Q: What does SCAN+rVV10 give for W$_2$VS$_3$Se$_3$ [Cm, no. 8]?
A: The density of states within about 0.2 eV of the Fermi energy is 0.360 states/eV per atom.

Task: estimate the HSE06 result for TaCr7 [I4/mmm].
Answer: density of states within about 0.2 eV of the Fermi energy 0.438 states/eV per atom